DFT results

[r2SCAN + SOC] LaAuOTe [P4/nmm]: spin-orbit-induced spin splitting in the valence band = 0.00 meV, coefficient α of the SOC-induced valence-band spin splitting = 0.00 eV Å, spin-orbit-induced spin splitting in the conduction band = 0.00 meV, SOC-induced spin-splitting parameter α (conduction band) = 0.00 eV Å
[DFT (r2SCAN)] Ba2CaCrN4 (barium calcium chromium nitride) [Pmmn]: electric field gradient V_zz at Ba = 14.8 ×10²¹ V/m², η_Q(Ba) = 0.32, magnitude of C_Q(Ba) = 84.2 MHz, frequency of the uppermost Ba NQR line = 42.8 MHz, electric field gradient V_zz at Ca = -4.09 ×10²¹ V/m², η_Q(Ca) = 0.05
[DFT (r2SCAN)] BaN2 (barium nitride) [I4/mmm]: magnitude of C_Q(N) = 0.454 MHz, frequency of the uppermost N NQR line = 0.341 MHz
[r2SCAN+rVV10 with HSE06 band edges] bilayer with MoTe2 on top of PtTeS (remark: unreliable, as it has next to no gap; this method failed a lab check: barrier for holes): valence band offset E_v(bottom layer) − E_v(top layer) = -1.02 eV
[r2SCAN+U] TlCoCl3 (thallium cobalt chloride) [Pbca]: average electron effective mass = 42.00 m_e
[DFT (r2SCAN)] La2O2Se [I4/mmm]: average electron effective mass = 1.10 m_e
[DFT (r2SCAN)] ZrNb2B4 (zirconium niobium boride) [Immm]: average volume per atom = 10.9 Å³/atom
[DFT (r2SCAN)] La4Ni3Sn8 intermetallic [Pmm2]: E_form = -0.70 eV per atom
[r2SCAN+rVV10] film of cubic Nb3Al2C(100) on chalcopyrite CuAlTe2(110) (remark: this method failed a lab check: work of separation): work per unit area to separate the interface into two free surfaces = 1.83 J m⁻²
[r2SCAN+rVV10] Sr2Bi3 intermetallic [Immm]: interband part of Im ε(ω) at a photon energy of 3 eV = 13, interband part of Im ε(ω) at a photon energy of 5 eV = 6.9
[DFT (r2SCAN)] Ta2NiP (tantalum nickel phosphide) [Amm2] (remark: metallic, and in good metals electrons carry most of the heat): ratio of bulk modulus to shear modulus = 2.16, longitudinal wave speed c_L = 5.51 km/s, transverse wave speed c_T = 2.95 km/s, average sound speed v_avg = 3.29 km/s, Debye temperature = 404 K, minimum lattice thermal conductivity = 1.1 W/(m K)
[r2SCAN + SOC] Rh6Sn5B2 (rhodium tin boride) [P-62m], conduction electrons (remark: The undoped crystal's own electrons and holes change the coefficient by 10 μV/K or more up to 10²¹ per cm³ at 300 K, up to 10²¹ at 600 K and up to 10²¹ at 900 K, and the second set's often at heavier doping and lower temperature too. Those values, of which some even have their sign reversed, hang on the overlap, and on giving electrons and holes the same relaxation time. r2SCAN can close a real gap. HSE06 gives these bands no gap): thermoelectric power (TEP) at 300 K with doping of 1e+18 per cubic centimetre = 3 uV/K, thermoelectric power (TEP) at 300 K with doping of 1e+19 per cubic centimetre = 3 uV/K, thermoelectric power (TEP) at 300 K with doping of 1e+20 per cubic centimetre = 3 uV/K, thermoelectric power (TEP) at 300 K with doping of 1e+21 per cubic centimetre = -3 uV/K